DFT results

tetragonal Ca1 N4 [I4/mmm, #139] (wavelength: 633, thickness: 10) was studied in r2SCAN meta-GGA, where its colour coordinate a* equals 2, its b* component in CIE L*a*b* color space equals 11, its chroma in the L*a*b* color space equals 11, its fraction of incident solar radiation absorbed by a flat surface equals 33 %, its visible light transmission (VLT) at 10 nm film thickness equals 87 % and its width of the photon-energy interval showing hyperbolic behaviour equals 1.12 eV.

Within r2SCAN meta-GGA, NaLi2Ti4O8 [P-4m2] (wavelength: 555, thickness: 200) is found to have a colour coordinate a* of 35, a b* component in CIE L*a*b* color space of 20, a chroma in the L*a*b* color space of 40 and a fraction of incident solar radiation absorbed by a flat surface of 59 %.